Simulation summary

With diffusion Monte Carlo on cohesion (with LDA's fixed nodes), we obtain for hexagonal Ca(OH)Cl (calcium chloride hydroxide) (space group P63mc) a DMC cohesive energy of 4.45 eV/atom.
Calculations on α-quartz-type aluminum orthophosphate with diffusion Monte Carlo on cohesion (with LDA's fixed nodes) yield a DMC cohesive energy of 5.90 eV/atom.
With diffusion Monte Carlo on cohesion (with LDA's fixed nodes), we obtain for monoclinic B3O3N (space group Cm) a DMC cohesive energy of 6.68 eV/atom.
With diffusion Monte Carlo on cohesion (with LDA's fixed nodes), we obtain for monoclinic BaSeF (space group C2/m) a DMC cohesive energy of 4.74 eV/atom.